monoclinic ZrV₂O₅ [C2/c, monoclinic] by r2SCAN+U → cell volume (Z = 4) 355.5 Å³
orthorhombic TiTa₂Si₆ [C222, orthorhombic] by PET-OMat-S (machine-learned potential) → conventional cell volume (18 atoms) 261.6 Å³
orthorhombic lanthanum yttriate [Pnma, orthorhombic] by MACE-MPA-0 (machine-learned potential) → unit cell volume (Z = 4) 310.3 Å³
rhombohedral Pb₄SnTe₅ [R3̄m, rhombohedral] by DFT (LDA) → unit-cell volume (hexagonal axes, 30 atoms) 952.8 Å³
orthorhombic TaMo₃CN [Imm2, orthorhombic] by DFT (r2SCAN) → volume of the conventional unit cell 149.1 Å³, number of atoms in the cell 12
monoclinic C₁₆H₁₄Ag₄I₅N [Pc, monoclinic] by r2SCAN+rVV10 → unit cell volume (80 atoms) 1168 Å³, volume per atom 14.60 Å³
tetragonal LiAu₂SbS₄ [I4̄, tetragonal] by hybrid DFT (HSE06) → unit-cell volume (16 atoms) 366.0 Å³, volume per atom 22.87 Å³
rhombohedral Ge₂In₂STe₄ [R3m, rhombohedral] by rev-vdW-DF2 → unit-cell volume (hexagonal axes) 757.7 Å³, number of atoms in the cell 27